At the r²SCAN level, AlAuHo (Pnma, no. 62) shows a hyperbolic bandwidth of 0.00 eV and an interband ε2 averaged over 800–2500 nm of 33.
At the HSE level, Bi7CrS48Sb24 (P1, no. 1) shows a calculated energy gap of 1.4 eV.
According to HSE, BiCrO4 (Cmcm) has a highest Cr on-site moment magnitude within atom-centered spheres of 0.78 μB.
At the r²SCAN level, C3La3Mn (Cmcm, no. 63) shows a worst-axis ρ0λ of 35.9 ×10⁻¹⁶ Ω m².
At the r²SCAN level, Co5MgZr4 (P4/mmm, no. 123) (remark: doubtful) shows an E_form of -0.3 eV per atom.
According to r²SCAN, BiCu6O8 (Fm-3m, no. 225) has a vibrational Helmholtz energy A_vib at 50 K of 60 meV/atom, a vibrational Helmholtz energy A_vib at 100 K of 58 meV/atom, a vibrational Helmholtz energy A_vib at 200 K of 49 meV/atom, a vibrational Helmholtz energy A_vib at 298 K of 31 meV/atom, a vibrational Helmholtz energy A_vib at 600 K of -60 meV/atom and a vibrational Helmholtz energy A_vib at 1000 K of -237 meV/atom.
According to r²SCAN, F6KNaPt (P312, no. 149) has a K 3p electron count per atom (filled states) of 6.0, a normalized first moment of the occupied K 3p projected density of states about the VBM of -10.65 eV, a Pt 5d electron count per atom (filled states) of 7.4, a normalized first moment of the occupied Pt 5d projected density of states about the VBM of -3.03 eV, a F 2p electron count per atom (filled states) of 5.6 and a normalized first moment of the occupied F 2p projected density of states about the VBM of -3.24 eV.
According to r2SCAN+U, F11LaMo2 (Ibam, no. 72) has an average atomic basin volume of lanthanum from Bader analysis of 17.6 Å³, an average atomic basin volume of molybdenum from Bader analysis of 10.5 Å³ and an average atomic basin volume of fluorine from Bader analysis of 14.3 Å³.
According to r²SCAN, BaGe2NiRh (I-4m2, no. 119) has a wavelength of the dip in R(λ) of 500 nm and a reflectance at the dip minimum of 38 %.
According to r2SCAN with HSE06 band edges, Ga vacancy in GaAl3O6 (R-3) (remark: further charges may be stable) has a number of unpaired electrons per defect of charge -2 of 1 and a number of unpaired electrons per defect of charge -3 of 0.00.
According to r²SCAN, EuHfRh2 (P4/mmm, no. 123) has a magnitude of ms(Eu) with SOC of 6.76 μB and a net μ_spin (SOC) of 6.88 μB per formula unit.
At the r2SCAN+rVV10 level, NaNpH2Cl8 (P-1) shows an average QTAIM charge of Na of 0.89 e, an average QTAIM charge of Np of 2.37 e, an average QTAIM charge of H of 0.35 e and an average QTAIM charge of Cl of -0.50 e.